Calculated properties

## GdNiAl2 in Cmcm, (100) surface, ending in GdNiAl2 over GdNiAl2
r2SCAN meta-GGA results
surface energy γ: 1.73 J m-2

## ScAgGa in Immm, (100) surface, 4.5 Å film
HISS results
remark: doubtful: it includes the strain energy of another functional's geometry
surface energy γ: 1.30 J m-2

## PbGe2O6 in P2_12_12, #18, (012) surface plane
r2SCAN meta-GGA results
surface energy γ: 1.17 J m-2

## α-La2S3, (101) surface plane, terminated by La (out of LaS) over S (out of LaS) and S
r2SCAN+rVV10 results
surface energy γ: 0.85 J m-2